Computed values

According to r²SCAN, ordered MgPdIn0.5Ga0.5 (space group Pmc2_1) has an interband contribution to ε2 at 0.5 eV of 109, an interband contribution to ε2 at 0.75 eV of 65, an interband contribution to ε2 at 1 eV of 32, an interband contribution to ε2 at 1.25 eV of 22, an interband contribution to ε2 at 1.5 eV of 19 and an interband contribution to ε2 at 2 eV of 15. At the r²SCAN level, O9P3Y (space group Cc) shows a powder d_eff of 0.46 pm/V, a maximum SHG coefficient d for parallel pump and harmonic polarizations of 0.75 pm/V and a Miller's ratio of 0.157 pm/V. At the r²SCAN level, Ni5RhIn3Sn3 (space group Pmm2) shows a mean Bader basin volume V_Bader of Ni of 13.3 Å³, a mean Bader basin volume V_Bader of Rh of 18.3 Å³, a mean Bader basin volume V_Bader of In of 19.4 Å³ and a mean Bader basin volume V_Bader of Sn of 22.1 Å³. According to r²SCAN, Ge2Ni3 (101) (space group Pmma) (outermost layer Ge, subsurface 2 Ni) has an electron work function of 4.78 eV. At the r²SCAN level, GeIrZn (space group P4/nmm) shows a bare plasma frequency ωpl of 4.87 eV, a √⟨v_F²⟩ of 6.91 ×10⁵ m/s, a ρλ of 14.8 ×10⁻¹⁶ Ω m², a minimum plasma frequency of 4.28 eV, an ωp,max of 5.14 eV and a ρλ along the most favorable axis of 13.6 ×10⁻¹⁶ Ω m². At the r2SCAN+U level, CoF4Sn (space group P-1) (remark: without LO-TO splitting) shows a highest-frequency Γ mode without LO–TO splitting of 482 cm⁻¹. At the GGA-PBEsol level, triclinic double perovskite MgMoO6Sr2 (remark: doubtful) shows an optical transition energy (median) of 7.462 eV. At the r2SCAN+U level, Ba2NdMoO6 (space group C2/m) (remark: 4f levels left out; 4f moments left out) shows a rate of change of the band gap with pressure of -5.6 meV/GPa, a theoretical volume deformation potential of the band gap aV of 0.74 eV, a theoretical rate of change of the minimum vertical gap with the natural logarithm of volume of -0.45 eV, a d ln μ/d ln V of the magnetic moment μ of 0.38 and a bulk modulus of elasticity of 133 GPa.